Simulation summary

When RbTi2CP in P4mm is calculated with DFT (LDA), the unit cell volume is 109.4 Å³ and the number of formula units Z is 1.
When YPO₄ in Cmcm, orthorhombic is calculated with DFT (r2SCAN), the conventional cell volume (24 atoms) is 320.6 Å³ and the volume per atom is 13.36 Å³.
When Hf₄RhN₂ in I4/mmm, tetragonal is calculated with DFT-PBEsol, the unit-cell volume (Z = 2) is 202.4 Å³.
We ran SevenNet-0 (machine-learned potential) on GeSSe in Cc (remark: doubtful: it relaxed to a cell whose proportions differ from the given one's by over 8%) and found that its unit cell volume (12 atoms) is 329.2 Å³ and its volume per atom is 27.43 Å³.
We ran DFT (r2SCAN) on CaNi₄Zn in P-6m2, hexagonal and found that its conventional cell volume (Z = 1) is 83.28 Å³.
We ran HISS on Pd2Te in P63/mmc and found that its conventional cell volume is 115.1 Å³ and its number of atoms in the cell is 6.
We ran DFT-PBE on Au2Na in Fd-3m and found that its volume of the conventional unit cell (24 atoms) is 499.0 Å³ and its volume per atom is 20.79 Å³.
We ran DFT (r2SCAN) on Li₂PtAl in F-43m, cubic and found that its cell volume V (Z = 4) is 217.3 Å³.